r2SCAN predicts that Ba6RhAu2 (Pnnm) has a Ba 5d PDOS at EF (states/eV/Ba atom) of 0.55, a Rh 4d PDOS at EF (states/eV/Rh atom) of 0.092 and an Au 5d PDOS at EF (states/eV/Au atom) of 0.013.
r2SCAN gives Pu2H3Cl (P-3m1) a Pu 6d PDOS at EF (states/eV/Pu atom) of 0.037, a Pu 5f PDOS at EF (states/eV/Pu atom) of 1.66, a H 1s PDOS at EF (states/eV/H atom) of 0.001 and a Cl 3p PDOS at EF (states/eV/Cl atom) of 0.022.